DFT results

Formula, Symmetry, Functional, Result
Sc4Pd2ZnGa, R-3m, r2SCAN, zz component of the Pd electric-field-gradient tensor in its principal axis system -0.13 ×10²¹ V/m²; EFG asymmetry parameter η at the Pd site 0.00; magnitude of the Pd quadrupole coupling constant 2.14 MHz; highest NQR transition frequency for Pd 0.642 MHz; zz component of the Zn electric-field-gradient tensor in its principal axis system -0.28 ×10²¹ V/m²; EFG asymmetry parameter η at the Zn site 0.00
Rb2Tl3GaBr6, C2/m, r2SCAN+rVV10, zz component of the Rb electric-field-gradient tensor in its principal axis system -0.67 ×10²¹ V/m²; EFG asymmetry parameter η at the Rb site 0.39; magnitude of the Rb quadrupole coupling constant 2.18 MHz; highest NQR transition frequency for Rb 1.12 MHz; zz component of the Ga electric-field-gradient tensor in its principal axis system -1.32 ×10²¹ V/m²; EFG asymmetry parameter η at the Ga site 0.23
Ru2Ga, I4/mmm, r2SCAN, zz component of the Ru electric-field-gradient tensor in its principal axis system -1.19 ×10²¹ V/m²; EFG asymmetry parameter η at the Ru site 0.00; magnitude of the Ru quadrupole coupling constant 13.2 MHz; highest NQR transition frequency for Ru 3.97 MHz; zz component of the Ga electric-field-gradient tensor in its principal axis system -7.53 ×10²¹ V/m²; EFG asymmetry parameter η at the Ga site 0.00
CuAg8, P-31m, r2SCAN, zz component of the Cu electric-field-gradient tensor in its principal axis system -0.11 ×10²¹ V/m²; EFG asymmetry parameter η at the Cu site 0.00; magnitude of the Cu quadrupole coupling constant 0.578 MHz; highest NQR transition frequency for Cu 0.289 MHz
ErMnO3, Pnma, r2SCAN+U, zz component of the Mn electric-field-gradient tensor in its principal axis system -1.06 ×10²¹ V/m²; EFG asymmetry parameter η at the Mn site 0.46; magnitude of the Mn quadrupole coupling constant 8.47 MHz; highest NQR transition frequency for Mn 2.45 MHz
Sr2MgRh4Ga3, P-4m2, r2SCAN, zz component of the Sr electric-field-gradient tensor in its principal axis system 0.34 ×10²¹ V/m²; EFG asymmetry parameter η at the Sr site 0.59; magnitude of the Sr quadrupole coupling constant 2.49 MHz; highest NQR transition frequency for Sr 0.404 MHz; zz component of the Mg electric-field-gradient tensor in its principal axis system 0.46 ×10²¹ V/m²; EFG asymmetry parameter η at the Mg site 0.00
KMnF3, I4/mcm, r2SCAN+U, zz component of the K electric-field-gradient tensor in its principal axis system -0.89 ×10²¹ V/m²; EFG asymmetry parameter η at the K site 0.00; magnitude of the K quadrupole coupling constant 1.29 MHz; highest NQR transition frequency for K 0.646 MHz; zz component of the Mn electric-field-gradient tensor in its principal axis system 0.24 ×10²¹ V/m²; EFG asymmetry parameter η at the Mn site 0.00
PrCo2As2, I4/mmm, r2SCAN, zz component of the Co electric-field-gradient tensor in its principal axis system -3.00 ×10²¹ V/m²; EFG asymmetry parameter η at the Co site 0.00; magnitude of the Co quadrupole coupling constant 30.5 MHz; highest NQR transition frequency for Co 6.53 MHz; zz component of the As electric-field-gradient tensor in its principal axis system 12.9 ×10²¹ V/m²; EFG asymmetry parameter η at the As site 0.00
ScRhCu4, F-43m, r2SCAN, zz component of the Sc electric-field-gradient tensor in its principal axis system 0.00 ×10²¹ V/m²; zz component of the Rh electric-field-gradient tensor in its principal axis system 0.00 ×10²¹ V/m²; zz component of the Cu electric-field-gradient tensor in its principal axis system -1.27 ×10²¹ V/m²; EFG asymmetry parameter η at the Cu site 0.00; magnitude of the Cu quadrupole coupling constant 6.74 MHz; highest NQR transition frequency for Cu 3.37 MHz
MgTi2Pd3, P4/mmm, r2SCAN, zz component of the Mg electric-field-gradient tensor in its principal axis system -0.19 ×10²¹ V/m²; EFG asymmetry parameter η at the Mg site 0.00; magnitude of the Mg quadrupole coupling constant 0.909 MHz; highest NQR transition frequency for Mg 0.273 MHz; zz component of the Ti electric-field-gradient tensor in its principal axis system 0.47 ×10²¹ V/m²; EFG asymmetry parameter η at the Ti site 0.00
La2SF4, P42/mnm, r2SCAN, zz component of the La electric-field-gradient tensor in its principal axis system 7.87 ×10²¹ V/m²; EFG asymmetry parameter η at the La site 0.42; magnitude of the La quadrupole coupling constant 39.2 MHz; highest NQR transition frequency for La 8.25 MHz; zz component of the S electric-field-gradient tensor in its principal axis system 1.33 ×10²¹ V/m²; EFG asymmetry parameter η at the S site 0.16
K2MnGeTe4, I-42m, r2SCAN+rVV10, zz component of the K electric-field-gradient tensor in its principal axis system 1.83 ×10²¹ V/m²; EFG asymmetry parameter η at the K site 0.25; magnitude of the K quadrupole coupling constant 2.66 MHz; highest NQR transition frequency for K 1.35 MHz; zz component of the Mn electric-field-gradient tensor in its principal axis system -1.79 ×10²¹ V/m²; EFG asymmetry parameter η at the Mn site 0.00
YPdSn, P-62m, r2SCAN, zz component of the Y electric-field-gradient tensor in its principal axis system 2.12 ×10²¹ V/m²; EFG asymmetry parameter η at the Y site 0.93; zz component of the Pd electric-field-gradient tensor in its principal axis system 1.85 ×10²¹ V/m²; EFG asymmetry parameter η at the Pd site 0.46; magnitude of the Pd quadrupole coupling constant 29.5 MHz; highest NQR transition frequency for Pd 8.52 MHz
FrAuI2Cl, I4/mmm, r2SCAN+rVV10, zz component of the Cl electric-field-gradient tensor in its principal axis system 20.3 ×10²¹ V/m²; EFG asymmetry parameter η at the Cl site 0.00; magnitude of the Cl quadrupole coupling constant 40.2 MHz; highest NQR transition frequency for Cl 20.1 MHz
MoN2, P63/mmc, r2SCAN, zz component of the Mo electric-field-gradient tensor in its principal axis system -9.52 ×10²¹ V/m²; EFG asymmetry parameter η at the Mo site 0.00; magnitude of the Mo quadrupole coupling constant 5.07 MHz; highest NQR transition frequency for Mo 1.52 MHz; zz component of the N electric-field-gradient tensor in its principal axis system 6.72 ×10²¹ V/m²; EFG asymmetry parameter η at the N site 0.00
CaLaCoFeO6, Pc, r2SCAN+U, zz component of the Fe electric-field-gradient tensor in its principal axis system -0.21 ×10²¹ V/m²; EFG asymmetry parameter η at the Fe site 0.62
NaLiO, P4/nmm, r2SCAN, zz component of the Na electric-field-gradient tensor in its principal axis system -0.101 ×10²¹ V/m²; EFG asymmetry parameter η at the Na site 0.00; magnitude of the Na quadrupole coupling constant 0.255 MHz; highest NQR transition frequency for Na 0.127 MHz; zz component of the Li electric-field-gradient tensor in its principal axis system 0.055 ×10²¹ V/m²; EFG asymmetry parameter η at the Li site 0.00
RbLaP2S6, P21/c, r2SCAN+rVV10, zz component of the Rb electric-field-gradient tensor in its principal axis system 1.91 ×10²¹ V/m²; EFG asymmetry parameter η at the Rb site 0.23; magnitude of the Rb quadrupole coupling constant 6.18 MHz; highest NQR transition frequency for Rb 3.12 MHz; zz component of the La electric-field-gradient tensor in its principal axis system 3.85 ×10²¹ V/m²; EFG asymmetry parameter η at the La site 0.71
Ba2UMoO6, Fm-3m, r2SCAN+U, zz component of the Ba electric-field-gradient tensor in its principal axis system 0.01 ×10²¹ V/m²; EFG asymmetry parameter η at the Ba site 0.00; magnitude of the Ba quadrupole coupling constant 0.058 MHz; highest NQR transition frequency for Ba 0.029 MHz; zz component of the Mo electric-field-gradient tensor in its principal axis system -0.036 ×10²¹ V/m²; EFG asymmetry parameter η at the Mo site 0.00
InRuSbO6, P42nm, r2SCAN, zz component of the In electric-field-gradient tensor in its principal axis system 7.01 ×10²¹ V/m²; EFG asymmetry parameter η at the In site 0.17; magnitude of the In quadrupole coupling constant 131 MHz; highest NQR transition frequency for In 21.8 MHz; zz component of the Ru electric-field-gradient tensor in its principal axis system 18.0 ×10²¹ V/m²; EFG asymmetry parameter η at the Ru site 0.14
ZnAl3, Cmmm, r2SCAN, zz component of the Zn electric-field-gradient tensor in its principal axis system 1.25 ×10²¹ V/m²; EFG asymmetry parameter η at the Zn site 0.15; magnitude of the Zn quadrupole coupling constant 3.68 MHz; highest NQR transition frequency for Zn 1.10 MHz
RbLuBeF6, P21/m, r2SCAN, zz component of the Rb electric-field-gradient tensor in its principal axis system 1.60 ×10²¹ V/m²; EFG asymmetry parameter η at the Rb site 0.57; magnitude of the Rb quadrupole coupling constant 5.15 MHz; highest NQR transition frequency for Rb 2.71 MHz; zz component of the Lu electric-field-gradient tensor in its principal axis system -8.06 ×10²¹ V/m²; EFG asymmetry parameter η at the Lu site 0.95
Ca3PdAl3Ge2, P-62m, r2SCAN, zz component of the Ca electric-field-gradient tensor in its principal axis system -0.50 ×10²¹ V/m²; EFG asymmetry parameter η at the Ca site 0.33; magnitude of the Ca quadrupole coupling constant 0.490 MHz; highest NQR transition frequency for Ca 0.104 MHz; zz component of the Al electric-field-gradient tensor in its principal axis system -1.89 ×10²¹ V/m²; EFG asymmetry parameter η at the Al site 0.35
YPdGa2, Cmcm, r2SCAN, zz component of the Y electric-field-gradient tensor in its principal axis system 3.33 ×10²¹ V/m²; EFG asymmetry parameter η at the Y site 0.79; zz component of the Ga electric-field-gradient tensor in its principal axis system 4.03 ×10²¹ V/m²; EFG asymmetry parameter η at the Ga site 0.22; magnitude of the Ga quadrupole coupling constant 16.7 MHz; highest NQR transition frequency for Ga 8.40 MHz
C9H20LiN3O2S, P-1, r2SCAN+rVV10, zz component of the Li electric-field-gradient tensor in its principal axis system -0.065 ×10²¹ V/m²; EFG asymmetry parameter η at the Li site 0.52; magnitude of the Li quadrupole coupling constant 0.063 MHz; highest NQR transition frequency for Li 0.033 MHz; zz component of the S electric-field-gradient tensor in its principal axis system 2.75 ×10²¹ V/m²; EFG asymmetry parameter η at the S site 0.92
Y3MgZn, Cmcm, r2SCAN, zz component of the Mg electric-field-gradient tensor in its principal axis system -0.24 ×10²¹ V/m²; magnitude of the Mg quadrupole coupling constant 1.17 MHz; highest NQR transition frequency for Mg 0.345 MHz
Ba3AuIn2, C2/c, r2SCAN, zz component of the In electric-field-gradient tensor in its principal axis system -7.06 ×10²¹ V/m²; EFG asymmetry parameter η at the In site 0.92; magnitude of the In quadrupole coupling constant 132 MHz; highest NQR transition frequency for In 20.4 MHz
CaY2Bi2, P4/mbm, r2SCAN+rVV10, zz component of the Bi electric-field-gradient tensor in its principal axis system -0.47 ×10²¹ V/m²; EFG asymmetry parameter η at the Bi site 0.17; magnitude of the Bi quadrupole coupling constant 4.75 MHz; highest NQR transition frequency for Bi 0.790 MHz
CsGaCr2O8, P-3m1, r2SCAN, zz component of the Cs electric-field-gradient tensor in its principal axis system -1.97 ×10²¹ V/m²; EFG asymmetry parameter η at the Cs site 0.00; magnitude of the Cs quadrupole coupling constant 0.163 MHz; highest NQR transition frequency for Cs 0.035 MHz; zz component of the Ga electric-field-gradient tensor in its principal axis system -0.28 ×10²¹ V/m²; EFG asymmetry parameter η at the Ga site 0.00
BaIn3Bi, I4mm, r2SCAN+rVV10, zz component of the Ba electric-field-gradient tensor in its principal axis system 3.71 ×10²¹ V/m²; EFG asymmetry parameter η at the Ba site 0.00; magnitude of the Ba quadrupole coupling constant 21.2 MHz; highest NQR transition frequency for Ba 10.6 MHz; zz component of the Bi electric-field-gradient tensor in its principal axis system 49.6 ×10²¹ V/m²; EFG asymmetry parameter η at the Bi site 0.00
Fe2Rh4InAl, P4/mmm, r2SCAN, zz component of the Rh electric-field-gradient tensor in its principal axis system 1.30 ×10²¹ V/m²; EFG asymmetry parameter η at the Rh site 0.55; zz component of the In electric-field-gradient tensor in its principal axis system -0.21 ×10²¹ V/m²; EFG asymmetry parameter η at the In site 0.00; magnitude of the In quadrupole coupling constant 3.98 MHz; highest NQR transition frequency for In 0.663 MHz
FrMgGaF6, Imma, r2SCAN, zz component of the Fr electric-field-gradient tensor in its principal axis system 1.75 ×10²¹ V/m²; EFG asymmetry parameter η at the Fr site 0.58; zz component of the Mg electric-field-gradient tensor in its principal axis system -1.40 ×10²¹ V/m²; EFG asymmetry parameter η at the Mg site 0.06; magnitude of the Mg quadrupole coupling constant 6.74 MHz; highest NQR transition frequency for Mg 2.02 MHz